DFT results

r2SCAN+rVV10 gives P41212 SiO2(001) on Ia-3 Lu2O3(100) a shortest distance across the interface of 1.57 Å.
r2SCAN+rVV10 gives the VB2 (10-11) (P6/mmm)/Bi2Te2Se (0001) (R-3m) interface a shortest distance across the interface of 2.58 Å.